{"formula": "TiVF6", "sg": "R-3, #148", "xc": "r2SCAN+U", "calculated band gap E_g [eV]": 0.75}
{"formula": "Cu2HfIn", "sg": "P63/mmc, #194", "xc": "r2SCAN meta-GGA", "calculated band gap E_g [eV]": 0.00}
{"formula": "Mg3Hg2Te5", "sg": "I-4m2", "xc": "DFT (PBEsol)", "calculated band gap E_g [eV]": 0.67}
{"formula": "Al3B2As5", "sg": "Imm2, #44", "case": "(100) surface, 7.4-Å-thick slab", "xc": "DFT (PBEsol)", "calculated band gap E_g [eV]": 0.41}